[r2SCAN] tetragonal Pt₇InSb₂ (I4/mmm, tetragonal): distance to the convex hull = 13 meV per atom, cohesive energy per atom = 5.10 eV per atom, N(EF) = 0.29 per eV per atom, γ_band = 6.7 mJ/(mol K²), D_calc = 15.85 g/cm3, SOC-corrected formation energy = -0.330 eV per atom
[r2SCAN] cubic KB₆ (Pm3̄m, cubic): distance to the convex hull = 0.0 meV per atom, cohesive energy per atom = 5.51 eV per atom, N(EF) = 0.17 per eV per atom, γ_band = 2.80 mJ/(mol K²), D_calc = 2.31 g/cm3 [experiment: density = 2.29 g/cm³ (CaB6 type, cubic, liquid displacement)]
[r2SCAN] orthorhombic HfTi₃N₄ (Cmmm, orthorhombic): distance to the convex hull = 31 meV per atom, cohesive energy per atom = 6.85 eV per atom, N(EF) = 0.41 per eV per atom, γ_band = 7.84 mJ/(mol K²), D_calc = 7.80 g/cm3, SOC-corrected formation energy = -1.905 eV per atom
[r2SCAN] monoclinic Sc₂Co₃Ge₅ (C2/c, monoclinic): distance to the convex hull = 14 meV per atom, cohesive energy per atom = 4.59 eV per atom, N(EF) = 0.35 per eV per atom, γ_band = 8.2 mJ/(mol K²), D_calc = 6.96 g/cm3
[r2SCAN+rVV10] Ag3ReBr2Cl6 (C2/m): distance to the convex hull = 0.0 meV per atom, cohesive energy per atom = 3.06 eV per atom, N(EF) = 0.32 per eV per atom, γ_band = 9.0 mJ/(mol K²), D_calc = 5.06 g/cm3, SOC-corrected formation energy = -0.692 eV per atom
[r2SCAN] NbRhIn (P63/mmc): distance to the convex hull = 24 meV per atom, cohesive energy per atom = 5.14 eV per atom, N(EF) = 0.41 per eV per atom, γ_band = 2.88 mJ/(mol K²), D_calc = 10.11 g/cm3
[r2SCAN] Mg2Pd13 (P-1): distance to the convex hull = 26 meV per atom, cohesive energy per atom = 4.03 eV per atom, N(EF) = 1.16 per eV per atom, γ_band = 41.1 mJ/(mol K²), D_calc = 10.53 g/cm3
[r2SCAN] tetragonal Sr₂CaZn₄Ga₃ (P4̄m2, tetragonal): distance to the convex hull = 100 meV per atom, cohesive energy per atom = 2.34 eV per atom, N(EF) = 0.52 per eV per atom, γ_band = 12.2 mJ/(mol K²), D_calc = 5.05 g/cm3
[r2SCAN] CoTi2Se4 (C2/m): distance to the convex hull = 25 meV per atom, cohesive energy per atom = 4.55 eV per atom, N(EF) = 0.46 per eV per atom, γ_band = 7.56 mJ/(mol K²), D_calc = 5.88 g/cm3
[r2SCAN] ScCo5P2 (Immm): distance to the convex hull = 139 meV per atom, cohesive energy per atom = 4.82 eV per atom, N(EF) = 0.54 per eV per atom, γ_band = 10.16 mJ/(mol K²), D_calc = 7.00 g/cm3
[r2SCAN] hexagonal CaPd₂Al₃ (P6/mmm, hexagonal): distance to the convex hull = 0.0 meV per atom, cohesive energy per atom = 4.32 eV per atom, N(EF) = 0.34 per eV per atom, γ_band = 4.80 mJ/(mol K²), D_calc = 5.17 g/cm3
[r2SCAN] orthorhombic Mg₅Pt (Pmma, orthorhombic): distance to the convex hull = 74 meV per atom, cohesive energy per atom = 2.71 eV per atom, N(EF) = 0.45 per eV per atom, γ_band = 6.36 mJ/(mol K²), D_calc = 4.09 g/cm3, SOC-corrected formation energy = -0.328 eV per atom